First-principles data

We ran r²SCAN on TiTaNb intermetallic in Fmm2, no. 42 and found that its E_f is 0.0 eV/atom.
When Mg4Co8Si16O39(CN)F9 in P1 is calculated with r²SCAN+U+rVV10, the E_f is -2.7 eV/atom.
When Sc3NiPt2In3 in P-62m is calculated with r²SCAN, the electron–phonon coupling constant λ is 0.55, the relative contribution of the three lowest phonon branches to λ is 27 %, the superconducting transition temperature is 1.4 K, the superconducting critical temperature T_c (anisotropic calculation) is 1.7 K, the McMillan superconducting critical temperature is 1.7 K and the superconducting transition temperature from the Allen–Dynes formula is 1.7 K.
When NaBa3Ir2O9 in P63/mmc is calculated with r²SCAN, the K/μ is 2.74, the P-wave velocity V_P is 4.28 km s⁻¹, the transverse sound velocity is 2.12 km s⁻¹, the average sound velocity is 2.38 km s⁻¹, the Debye temperature θ_D is 291 K and the κ_L,min is 0.80 W m-1 K-1.
When PbCdSnS3 (lead cadmium tin sulfide) in P3m1, no. 156 is calculated with GGA-PBEsol, the hole effective mass m_h* harmonically averaged over directions is 0.435 mₑ.
We ran r²SCAN+rVV10 shifted to the HSE06 gap on SrYAuTe2Se in Cmcm, no. 63 and found that its calculated blueshift of the absorption onset from the bandgap is 0.49 eV, its optical absorption edge at 10 μm⁻¹ (direct transitions only) is 2.54 eV, its direct contribution to the absorption coefficient at 589 nm is 4.2 per μm and its ideal solar conversion efficiency of a 0.5 micron thick PV cell without phonon-assisted absorption is 19.2 %.
When La6CoRh in R-3 is calculated with r²SCAN, the worst-axis ρ_0λ is 25.3 ×10⁻¹⁶ Ω m².
We ran mBEEF on PtLi2In intermetallic in P4/mmm, no. 123 and found that its E_f is -0.6 eV/atom.
We ran r²SCAN+U on Y2NiMnO6 in C2/m and found that its minimum manganese–oxygen bond distance d_min is 1.89 Å, its minimum nickel–oxygen bond distance d_min is 2.00 Å and its minimum yttrium–oxygen bond distance d_min is 2.22 Å.
We ran r²SCAN+U on Co2O3 (cobalt oxide) in R-3c, no. 167 and found that its ρ is 6.49 g/cc. In experiments on Co2O3 (phase not stated), the density is 5.18 g/cm³ (given as specific gravity).
We ran r²SCANh on Ag4In3Ga(SeO4)8 in C2/m and found that its net spin moment is 0.0 μ_B/atom.
We ran r²SCAN on SrPuN2 (strontium plutonium nitride) in P63/mmc, no. 194 and found that its occupation n_6d per Pu atom is 1.7, its band center ε_6d − E_VBM of occupied Pu states is -2.81 eV, its occupation n_5f per Pu atom is 5.0, its band center ε_5f − E_VBM of occupied Pu states is -1.23 eV, its occupation n_2p per N atom is 4.1 and its band center ε_2p − E_VBM of occupied N states is -2.47 eV.
We ran r²SCAN on C9H7FO2S in P-1, no. 2 and found that its non-SOC r2SCAN band gap is 4.29 eV.
When Th2CuSi3 (thorium copper silicide) in P-6m2, no. 187 is calculated with r²SCAN, the Th-6d N(E_F) per eV per Th atom is 0.41, the Th-5f N(E_F) per eV per Th atom is 0.29, the Cu-3d N(E_F) per eV per Cu atom is 0.047 and the Si-3p N(E_F) per eV per Si atom is 0.14.
When V2Mo2O11 (vanadium molybdenum oxide) in R-3m, no. 166 is calculated with r²SCAN+rVV10, the bulk modulus B is 67 GPa.
When the (11-20) surface plane of In2(CN2)3 in R-3c, no. 167 (CN4-terminated, with 2 C beneath, from the bulk band edges) is calculated with r²SCAN, the surface electron affinity is 4.6 eV.
When N on the O site in B-type Sc2O3 in C2/m, no. 12 (Wyckoff 2a (0, 0, 0), at the chemical potential limit that most favors the defect) is calculated with r²SCAN with HSE06 band edges (remark: further charges may be stable), the energy of formation for net charge +3 with the electron chemical potential at the VBM is -1.68 eV, the energy of formation for net charge +1 with the electron chemical potential at the VBM is 1.14 eV, the energy of formation for net charge 0 with the electron chemical potential at the VBM is 2.23 eV and the energy of formation for net charge -1 with the electron chemical potential at the VBM is 3.88 eV.
We ran r²SCAN on SrAu2Ge2 (strontium gold germanide) in P4/nmm, no. 129 and found that its shear modulus is 22.6 GPa, its tensile modulus is 62.0 GPa, its Poisson ratio (ν) is 0.37, its ρ is 9.68 g/cc, its bulk modulus (K) is 79.9 GPa and its universal anisotropic index is 0.23. Experimentally, SrAu2Ge2 (ThCr2Si2 type, I4/mmm) has a density of 9.89 g/cm³ (X-ray density, X-ray diffraction).
When P on the Al site in melt-quenched amorphous Al-O-N (42.9 at.% O and 14.3 at.% N, balance Al) (site average) is calculated with HSE (remark: this method failed its lab check in oxides; a learned potential made the glass), the (1+/2+) thermodynamic transition level above the valence band edge is 3.43 eV, the (1+/2+) thermodynamic transition level below the conduction band edge is 1.14 eV, the (0/1+) thermodynamic transition level above the valence band edge is 1.94 eV, the (0/1+) thermodynamic transition level below the conduction band edge is 2.63 eV, the (0/2+) thermodynamic transition level above the valence band edge is 2.69 eV and the (0/2+) thermodynamic transition level below the conduction band edge is 1.88 eV.
We ran r²SCAN on Ba5Si8O21 in C2/c, no. 15 and found that its electron band mass is 0.48 mₑ.
When RbKCd2Br6 in C2/c is calculated with r²SCAN+rVV10, the minimum cadmium–bromine bond distance d_min is 2.59 Å, the minimum potassium–bromine bond distance d_min is 3.25 Å and the minimum rubidium–bromine bond distance d_min is 3.30 Å.
We ran r²SCAN on Hf2AgZn3 intermetallic in Fmmm, no. 69 and found that its volume is 17 Å³/atom.
We ran r²SCAN with HSE06 band edges on vanadium on the Zn site in ZnSc2S4 (zinc scandium sulfide) in Fd-3m, no. 227 (in the growth regime where the defect forms most readily) (remark: further charges may be stable) and found that its energy of formation for net charge +3 with the electron chemical potential at the VBM is -0.71 eV, its energy of formation for net charge +2 with the electron chemical potential at the VBM is -0.67 eV, its energy of formation for net charge +1 with the electron chemical potential at the VBM is -0.49 eV, its energy of formation for net charge 0 with the electron chemical potential at the VBM is 0.98 eV and its energy of formation for net charge -1 with the electron chemical potential at the VBM is 3.25 eV.
When CrF6 (chromium fluoride) in R-3, no. 148 is calculated with vdW-DF3-opt2, the volume is 13 Å³/atom.